Simulation summary

Within DFT-r2SCAN, Ca₃AgGa₃ (C2/m) is found to have a DOS at E_F of 0.70 per eV per atom.
SrNiIrZn (R3m) was studied in DFT-r2SCAN, where its DOS at E_F equals 0.53 per eV per atom.